DFT results

* 4H-SiC [P63mc], B on C's site next to a vacancy of Si: HSE (remark: B_C–v_Si can rearrange into a lower defect; v_Si(-4) may not be converged; v_Si can rearrange into a lower defect) binding energy (positive if they attract) (Fermi level at the conduction band's bottom) -0.33 eV
* monoclinic HfO₂ [P2₁/c], Y–Cu complex (Y_Hf–Cuᵢ): PBE0 binding energy (positive if they attract) (Y_Hf(-1) + Cu_i(+3) → Y_Hf–Cu_i(+2)) 0.89 eV, binding energy (positive if they attract) (Y_Hf(-1) + Cu_i(+2) → Y_Hf–Cu_i(+1)) 0.62 eV, binding energy (positive if they attract) (Y_Hf(-1) + Cu_i(+1) → Y_Hf–Cu_i(0)) 0.35 eV, binding energy (positive if they attract) (Y_Hf(-1) + Cu_i(-1) → Y_Hf–Cu_i(-2)) 0.00 eV
* beta-Si3N4 [P63/m], B on Si's site next to a vacancy of N: r²SCAN (remark: B_Si–v_N(-4) can rearrange into a lower defect; the host may rearrange around B_Si–v_N(-4); B_Si–v_N(-4) may not be converged) binding energy (positive if they attract) (B_Si(-1) + v_N(-3) → B_Si–v_N(-4)) -1.69 eV